Calculated properties

compound & symmetry & theory & result & experiment \\
\hline
CuInSe4Sn & #74 & r²SCAN+rVV10 shifted to the HSE06 gap & long-wavelength refractive index 3.33; high-frequency dielectric constant ε∞ 11.1; index of refraction at 589 nm 3.18; optical birefringence (λ → ∞) 0.133; optical anisotropy Δn (589 nm) 0.269; direct absorption edge (α = 1 μm⁻¹) 0.84 eV & - \\
Ru2O5 & C2/m & r²SCAN shifted to the HSE06 gap & long-wavelength refractive index 3.38; high-frequency dielectric constant ε∞ 11.4; index of refraction at 589 nm 4.76; optical birefringence (λ → ∞) 1.251; optical anisotropy Δn (589 nm) 2.601; direct absorption edge (α = 1 μm⁻¹) 2.01 eV & - \\
Cl6PdU & #12 & r²SCAN+rVV10 shifted to the HSE06 gap & long-wavelength refractive index 2.43; high-frequency dielectric constant ε∞ 5.93; index of refraction at 589 nm 2.40; optical birefringence (λ → ∞) 0.716; optical anisotropy Δn (589 nm) 3.983; direct absorption edge (α = 1 μm⁻¹) 1.82 eV & - \\
BiCa2Cl8K & #10 & r²SCAN shifted to the HSE06 gap + spin-orbit coupling & long-wavelength refractive index 1.82; high-frequency dielectric constant ε∞ 3.31; index of refraction at 589 nm 1.88; optical birefringence (λ → ∞) 0.022; optical anisotropy Δn (589 nm) 0.021; νd 17 & - \\
Ba2Ca2Sb2Se & #139 & r²SCAN+rVV10 shifted to the HSE06 gap & long-wavelength refractive index 2.93; high-frequency dielectric constant ε∞ 8.56; index of refraction at 589 nm 3.74; optical birefringence (λ → ∞) 0.152; optical anisotropy Δn (589 nm) 0.125; direct absorption edge (α = 1 μm⁻¹) 1.12 eV & - \\
CoNaO4Pa & #74 & r²SCAN+U shifted to the HSE06 gap & long-wavelength refractive index 1.91; high-frequency dielectric constant ε∞ 3.63; index of refraction at 589 nm 1.94; optical birefringence (λ → ∞) 0.152; optical anisotropy Δn (589 nm) 0.164; νd 34 & - \\
MoO6Sr3 & #1 & r²SCAN shifted to the HSE06 gap & long-wavelength refractive index 2.09; high-frequency dielectric constant ε∞ 4.37; index of refraction at 589 nm 2.17; optical birefringence (λ → ∞) 0.021; optical anisotropy Δn (589 nm) 0.024; νd 19 & - \\
Y2CuGe4O12 & P-1 & r²SCAN shifted to the HSE06 gap & long-wavelength refractive index 1.74; high-frequency dielectric constant ε∞ 3.01; index of refraction at 589 nm 1.75; optical birefringence (λ → ∞) 0.066; optical anisotropy Δn (589 nm) 0.070; νd 56 & - \\
HfO7Si2Tl2 & #11 & r²SCAN shifted to the HSE06 gap & long-wavelength refractive index 1.97; high-frequency dielectric constant ε∞ 3.88; index of refraction at 589 nm 2.02; optical birefringence (λ → ∞) 0.081; optical anisotropy Δn (589 nm) 0.090; νd 30 & - \\
Ga2HfLi2Pt2Zr & #115 & r²SCAN shifted to the HSE06 gap & long-wavelength refractive index 3.89; high-frequency dielectric constant ε∞ 15.1; index of refraction at 589 nm 4.84; optical birefringence (λ → ∞) 0.002; optical anisotropy Δn (589 nm) 0.001; direct absorption edge (α = 1 μm⁻¹) 2.41 eV & - \\
GaO5PuSr & #15 & r²SCAN shifted to the HSE06 gap & long-wavelength refractive index 1.99; high-frequency dielectric constant ε∞ 3.94; index of refraction at 589 nm 2.06; optical birefringence (λ → ∞) 0.078; optical anisotropy Δn (589 nm) 0.122; direct absorption edge (α = 1 μm⁻¹) 2.85 eV & - \\
F8KMoPb2 & #10 & r²SCAN+U shifted to the HSE06 gap & long-wavelength refractive index 1.73; high-frequency dielectric constant ε∞ 2.99; index of refraction at 589 nm 1.76; optical birefringence (λ → ∞) 0.041; optical anisotropy Δn (589 nm) 0.042; νd 30 & - \\
Cl4ORbV & #5 & r²SCAN+rVV10 shifted to the HSE06 gap & long-wavelength refractive index 1.96; high-frequency dielectric constant ε∞ 3.86; index of refraction at 589 nm 2.10; optical birefringence (λ → ∞) 0.202; optical anisotropy Δn (589 nm) 0.357; direct absorption edge (α = 1 μm⁻¹) 2.59 eV & - \\
Bi2GeSr5 & #62 & r²SCAN+rVV10 shifted to the HSE06 gap & long-wavelength refractive index 3.42; high-frequency dielectric constant ε∞ 11.7; index of refraction at 589 nm 3.85; optical birefringence (λ → ∞) 0.120; optical anisotropy Δn (589 nm) 0.163; direct absorption edge (α = 1 μm⁻¹) 0.87 eV & - \\
F8HgTl2 & #12 & r²SCAN shifted to the HSE06 gap & long-wavelength refractive index 1.68; high-frequency dielectric constant ε∞ 2.83; index of refraction at 589 nm 1.72; optical birefringence (λ → ∞) 0.077; optical anisotropy Δn (589 nm) 0.083; direct absorption edge (α = 1 μm⁻¹) 3.68 eV & - \\
Np2Rb2S6Zn & #12 & r²SCAN+rVV10 shifted to the HSE06 gap & long-wavelength refractive index 2.20; high-frequency dielectric constant ε∞ 4.84; index of refraction at 589 nm 2.35; optical birefringence (λ → ∞) 0.253; optical anisotropy Δn (589 nm) 0.361; direct absorption edge (α = 1 μm⁻¹) 2.47 eV & - \\
GeSe2Sn & #31 & r²SCAN+rVV10 shifted to the HSE06 gap & long-wavelength refractive index 3.73; high-frequency dielectric constant ε∞ 13.9; index of refraction at 589 nm 5.15; optical birefringence (λ → ∞) 0.147; optical anisotropy Δn (589 nm) 0.572; direct absorption edge (α = 1 μm⁻¹) 1.47 eV & - \\
KBiMn2Cl8 & P-1 & r²SCAN+U+rVV10 shifted to the HSE06 gap & long-wavelength refractive index 1.89; high-frequency dielectric constant ε∞ 3.57; index of refraction at 589 nm 1.95; optical birefringence (λ → ∞) 0.047; optical anisotropy Δn (589 nm) 0.056; νd 21 & - \\
BrCl4I3Rb8 & #166 & r²SCAN+rVV10 shifted to the HSE06 gap & long-wavelength refractive index 1.63; high-frequency dielectric constant ε∞ 2.65; index of refraction at 589 nm 1.65; optical birefringence (λ → ∞) 0.006; optical anisotropy Δn (589 nm) 0.006; νd 35 & - \\
K4P2S8Zn & #2 & r²SCAN+rVV10 shifted to the HSE06 gap & long-wavelength refractive index 2.03; high-frequency dielectric constant ε∞ 4.12; index of refraction at 589 nm 2.10; optical birefringence (λ → ∞) 0.095; optical anisotropy Δn (589 nm) 0.106; νd 20 & - \\
Mn2TiO6 & C2/m & r²SCAN+U+rVV10 shifted to the HSE06 gap & long-wavelength refractive index 2.40; high-frequency dielectric constant ε∞ 5.78; index of refraction at 589 nm 2.53; optical birefringence (λ → ∞) 0.518; optical anisotropy Δn (589 nm) 0.597; νd 14 & - \\
LaLi2NpO2Te2 & #99 & r²SCAN shifted to the HSE06 gap & long-wavelength refractive index 2.39; high-frequency dielectric constant ε∞ 5.70; index of refraction at 589 nm 2.55; optical birefringence (λ → ∞) 0.034; optical anisotropy Δn (589 nm) 0.002; direct absorption edge (α = 1 μm⁻¹) 2.44 eV & - \\
CoF6Li2Na & #1 & r²SCAN+U shifted to the HSE06 gap & long-wavelength refractive index 1.48; high-frequency dielectric constant ε∞ 2.18; index of refraction at 589 nm 1.49; optical birefringence (λ → ∞) 0.056; optical anisotropy Δn (589 nm) 0.063; νd 37 & - \\
NaAgCuF6 & P42nm & r²SCAN shifted to the HSE06 gap & long-wavelength refractive index 1.92; high-frequency dielectric constant ε∞ 3.68; index of refraction at 589 nm 2.19; optical birefringence (λ → ∞) 0.012; optical anisotropy Δn (589 nm) 0.038; direct absorption edge (α = 1 μm⁻¹) 2.28 eV & - \\
AcO(OH) & P21 & r²SCAN shifted to the HSE06 gap & long-wavelength refractive index 1.84; high-frequency dielectric constant ε∞ 3.37; index of refraction at 589 nm 1.86; optical birefringence (λ → ∞) 0.030; optical anisotropy Δn (589 nm) 0.031; νd 48 & - \\
Mo3O12Rb2Th & #15 & r²SCAN shifted to the HSE06 gap & long-wavelength refractive index 1.94; high-frequency dielectric constant ε∞ 3.78; index of refraction at 589 nm 1.99; optical birefringence (λ → ∞) 0.026; optical anisotropy Δn (589 nm) 0.029; νd 29 & - \\
Fr3KPo2 & #115 & r²SCAN+rVV10 shifted to the HSE06 gap & long-wavelength refractive index 2.04; high-frequency dielectric constant ε∞ 4.18; index of refraction at 589 nm 2.31; optical birefringence (λ → ∞) 0.003; optical anisotropy Δn (589 nm) 0.012; direct absorption edge (α = 1 μm⁻¹) 2.22 eV & - \\
Cs3F6K2Rb & #12 & r²SCAN shifted to the HSE06 gap & long-wavelength refractive index 1.48; high-frequency dielectric constant ε∞ 2.19; index of refraction at 589 nm 1.49; optical birefringence (λ → ∞) 0.004; optical anisotropy Δn (589 nm) 0.004; νd 82 & - \\
CdBrCl2 & P-1 & r²SCAN+rVV10 shifted to the HSE06 gap & long-wavelength refractive index 1.78; high-frequency dielectric constant ε∞ 3.18; index of refraction at 589 nm 1.82; optical birefringence (λ → ∞) 0.171; optical anisotropy Δn (589 nm) 0.187; direct absorption edge (α = 1 μm⁻¹) 3.84 eV & - \\
EuK3O7Si2 & #194 & r²SCAN shifted to the HSE06 gap & long-wavelength refractive index 1.57; high-frequency dielectric constant ε∞ 2.48; index of refraction at 589 nm 1.59; optical birefringence (λ → ∞) 0.007; optical anisotropy Δn (589 nm) 0.007; νd 43 & EuK3O7Si2 (type A): refractive index = 1.709 (single crystal, along c) \\
CrLa2S6V & #14 & r²SCAN shifted to the HSE06 gap & long-wavelength refractive index 2.84; high-frequency dielectric constant ε∞ 8.08; index of refraction at 589 nm 3.35; optical birefringence (λ → ∞) 0.141; optical anisotropy Δn (589 nm) 0.336; direct absorption edge (α = 1 μm⁻¹) 1.95 eV & - \\
Ag2HgSSe3Si & #8 & r²SCAN+rVV10 shifted to the HSE06 gap & long-wavelength refractive index 2.76; high-frequency dielectric constant ε∞ 7.62; index of refraction at 589 nm 3.10; optical birefringence (λ → ∞) 0.191; optical anisotropy Δn (589 nm) 0.310; direct absorption edge (α = 1 μm⁻¹) 1.36 eV & - \\